Within r2SCAN, the (0001) surface of Y5Sn3 (P63/mcm) (ending in half a plane of Y over Y3Sn3) is found to have a WF of 2.6 eV. Within r²SCAN+rVV10, CdBiSb (C2/m) is found to have a total DOS at the Fermi energy calculated with SOC of 0.40 per eV per atom. A vacancy of O next to a vacancy of O in InGaZnO4 (P2/m) (an ordered alloy) was studied in HSE06, where its pairing energy for E<sub>F</sub> at the CBM (> 0 is attractive) equals 0.15 eV and its pairing energy for neutral pair from neutral constituents (> 0 is attractive) equals 0.15 eV. Within r²SCAN+U, Ba<sub>3</sub>Mo<sub>2</sub>O<sub>2</sub>(PO<sub>4</sub>)<sub>4</sub> (P-1) is found to have a computed direct gap E<sub>g</sub>^dir of 2.27 eV. hexagonal Hf(0001) on top of monoclinic Sr<sub>2</sub>B<sub>2</sub>O<sub>5</sub>(001) was studied in r²SCAN+rVV10 (remark: this method failed a lab check: work of separation), where its interface separation energy equals 1.45 J/m^2. TaVNiPt (Pmmm) was studied in r2SCAN, where its total DOS at the Fermi energy calculated with SOC equals 0.69 per eV per atom and its E<sub>coh</sub> (SOC) equals 5.91 eV per atom. WFe<sub>3</sub>Si<sub>2</sub> (P4/mmm) (+1.5% uniaxial strain along [100]) was studied in HSE06, where its density of states N(E) averaged over approximately E<sub>F</sub> ± 0.2 eV equals 0.262 states/eV per atom, its E<sub>strained</sub> − E<sub>unstrained</sub> equals 3.217 meV per atom and its stress along the uniaxial loading direction (positive for tension) equals 6.665 GPa. K2S2 (P-62m) was studied in HSE06, where its computed direct gap E<sub>g</sub>^dir equals 2.95 eV. Lu<sub>6</sub>IrO<sub>12</sub> (R-3) (at 600 K) was studied in r2SCAN, where its median mean free path of heat carriers equals 19 nm, its median velocity of the phonons responsible for heat conduction equals 2.5 km/s and its median lifetime of the phonons responsible for heat conduction equals 5.6 ps. Within r2SCAN, CaFeAuP (P4/nmm) is found to have a d ln M/d ln V of 0.90 and a bulk modulus of elasticity of 73.4 GPa. Sr2CuAu6Al (C2/m) was studied in r2SCAN, where its C<sub>abs</sub>/V of a small sphere in water (400–700 nm) equals 26 μm²/μm³ and its C<sub>abs</sub>/V of a small sphere in water (700–1350 nm) equals 5.5 μm²/μm³. The (1 0 0) facet of In<sub>4</sub>Se (I4/m) (terminated by half a layer of Se, with In beneath) was studied in r²SCAN+rVV10, where its outward displacement of the outermost Se atoms relative to the slab centre equals -0.01 Å. Ca<sub>4</sub>Ag<sub>3</sub>Ge (R-3m) was studied in mBEEF, where its density of states N(E) averaged over approximately E<sub>F</sub> ± 0.2 eV equals 0.424 states/eV per atom. TiIrZn<sub>2</sub> (Pmmn) was studied in r2SCAN, where its C11 equals 309 GPa, its C12 equals 144 GPa, its C13 equals 95.2 GPa, its C22 equals 235 GPa, its C23 equals 129 GPa and its C33 equals 237 GPa. Within r2SCAN, PuIrIn<sub>5</sub> (P4/mmm) is found to have a Pu-site μ<sub>spin</sub> magnitude (incl. SOC) of 5.01 μB. Within r2SCAN, Ti5Co8Rh2In5 (R-3m) is found to have a K<sub>0</sub> of 152 GPa. YCu<sub>2</sub>Zn<sub>3</sub> (P6/mmm) was studied in r2SCAN, where its DOS at E<sub>F</sub> equals 0.44 per eV per atom. Within r2SCAN, the (10-12) facet of ScMoSi (P-62m) is found to have a WF of 3.5 eV. Ba<sub>3</sub>YZn<sub>4</sub> (P4/mmm) was studied in r2SCAN, where its ε″ (interband, 0.5 eV) equals 69, its ε″ (interband, 0.75 eV) equals 55, its ε″ (interband, 1 eV) equals 25, its ε″ (interband, 1.25 eV) equals 18, its ε″ (interband, 1.5 eV) equals 14 and its ε″ (interband, 2 eV) equals 11. LiBaYICl5 (P1) (on the lattice of LiBaBiICl5) was studied in r2SCAN, where its mean nearest-neighbour distance equals 2.685 Å and its average distance from the Y site to its 6 nearest neighbors equals 2.713 Å. a TaSi<sub>2</sub> contact to InAs(110) was studied in r²SCAN with HSE06 band edges (remark: this method failed a lab check: a barrier's change between two contacts on one III–V crystal; this method failed a lab check: a barrier's change between two nitrides or other such compounds on Si or Ge), where its n-type barrier height equals -0.268 eV and its p-type barrier height equals 0.517 eV. The point defect V<sub>S</sub> in La<sub>3</sub>AgSiS<sub>7</sub> (P6<sub>3</sub>) (site 6c at 0.12 0.59 0.77, in the growth that favours it most) was studied in r²SCAN with HSE06 band edges (remark: further charges may be stable), where its formation energy E<sub>f</sub> of the defect with charge +2 for a Fermi level at the top of the valence band equals -1.56 eV, its formation energy E<sub>f</sub> of the defect with charge +1 for a Fermi level at the top of the valence band equals 0.32 eV and its formation energy E<sub>f</sub> of the defect with charge 0 for a Fermi level at the top of the valence band equals 1.57 eV. C<sub>20</sub>H<sub>17</sub>NO<sub>2</sub> (P1) was studied in r²SCAN+rVV10, where its effective mass of holes at 6° to the bc-plane normal equals 3.8 m_e and its effective mass of holes at 5° to the c-axis equals 9.0 m_e. Sr<sub>2</sub>RhPdSn<sub>4</sub> (Amm2) was studied in r2SCAN, where its electric field gradient V<sub>zz</sub> at Rh equals -3.58 ×10²¹ V/m², its electric field gradient asymmetry η at the rhodium nucleus equals 0.03, its electric field gradient V<sub>zz</sub> at Pd equals -2.64 ×10²¹ V/m², its electric field gradient asymmetry η at the palladium nucleus equals 0.37, its size of the Pd NMR quadrupolar coupling C<sub>Q</sub> equals 42.2 MHz and its maximum palladium nuclear quadrupole resonance (NQR) frequency equals 12.3 MHz. Zr(NH3)F4 (P-1) was studied in r²SCAN+rVV10, where its cell volume per atom equals 10 A^3/atom. LaPd<sub>4</sub>Cu (Cmmm) was studied in r2SCAN, where its bare plasma frequency ω<sub>pl</sub> equals 3.71 eV, its r.m.s. Fermi speed equals 4.58 ×10⁵ m/s, its bulk resistivity × electron mean free path equals 18.9 ×10⁻¹⁶ Ω m², its minimum plasma frequency equals 3.23 eV, its highest plasma frequency ω<sub>p</sub> in any direction equals 4.04 eV and its ρλ along the most favorable axis equals 16.2 ×10⁻¹⁶ Ω m². PdGeS<sub>3</sub> (C2/m) was studied in r²SCAN + SOC, where its SOC-induced valence-band spin splitting equals 0.00 meV, its VB spin-splitting coefficient α equals 0.00 eV Å, its spin-orbit-induced spin splitting in the conduction band equals 0.00 meV and its spin-splitting coefficient α<sub>CB</sub> equals 0.00 eV Å. monoclinic CsKNiI4 (P21/m) was studied in r²SCAN+U+rVV10, where its magnetic moment per atom equals 0.0 Bohr magnetons per atom. The (0001) surface of PaZnGa (P63/mmc) was studied in r2SCAN, where its specific surface energy equals 1.5 J/m^2. Within r2SCAN, ScNb3(PO4)6 (R3) is found to have a max. phonon frequency of 1299 cm^-1, a highest zone-center longitudinal optical phonon frequency of 1299 cm^-1, a mean vibrational frequency of 504 cm^-1, a Debye temperature from the mean lattice vibrational frequency of 967 K, a largest phonon band gap of 235 cm^-1 and a phonon zero-point energy E<sub>ZP</sub> of 93.8 meV per atom. Within LDA, In<sub>3</sub>Al<sub>2</sub>P<sub>5</sub> (C2/m) (-1.2% biaxial strain in the (001) plane) is found to have a density of states N(E) averaged over approximately E<sub>F</sub> ± 0.2 eV of 0.440 states/eV per atom. Within r²SCAN+U, CeCoF<sub>6</sub> (R-3m) is found to have a cell volume per atom of 18 A^3/atom.